Computed values

| formula | symmetry | case | method | result |
|---|---|---|---|---|
| In2WO6 | P42/mnm | electrons | r²SCAN + SOC | 900 K Seebeck coefficient when doped to 1e+18 carriers per cubic centimeter -602 μV K⁻¹; 900 K Seebeck coefficient when doped to 1e+19 carriers per cubic centimeter -404 μV K⁻¹; 900 K Seebeck coefficient when doped to 1e+20 carriers per cubic centimeter -216 μV K⁻¹; 900 K Seebeck coefficient when doped to 1e+21 carriers per cubic centimeter -81 μV K⁻¹ |
| MgZn2In | Amm2 | - | r2SCAN | enthalpy of formation -0.03 eV per atom |
| K4Nb2OS10 | No. 29 | - | r²SCAN+rVV10 | enthalpy of formation -1.23 eV per atom |
| VCo2Zn | No. 225 | - | r2SCAN | elastic constant C11 282 GPa; elastic constant C12 140 GPa; elastic constant C44 142 GPa |